First-principles data

Compound & Space group & Theory & Result \\
\hline
orthorhombic CoFe$_{5}$ & #65 & r²SCAN & energy above hull 5 meV/atom; cohesive energy 4.76 eV/atom; states at Fermi level 0.54 per eV per atom; unenhanced Sommerfeld coefficient 7.62 mJ/(mol K²); density 8.10 g/cm³ \\
orthorhombic NiCoZr$_{2}$ & #38 & PBEsol+DMFT & electronic heat capacity coefficient γ 8.980 mJ/(mol K²) \\